Calculated properties

Li2CeNpSe4 (P2/m), 237Np Mössbauer parameters | r²SCAN | δIS (Np, rel. to NpAl2) 22 mm/s
K2NaNpCl6 (P2_1/c), 237Np Mössbauer parameters | r²SCAN | δIS (Np, rel. to NpAl2) 29 mm/s
Tl2InNpBr8 (P2/m), 237Np Mössbauer parameters | r²SCAN | δIS (Np, rel. to NpAl2) 30 mm/s
NpPd2Si2 (I4/mmm), 237Np Mössbauer spectrum | r²SCAN | δIS (Np, rel. to NpAl2) 17 mm/s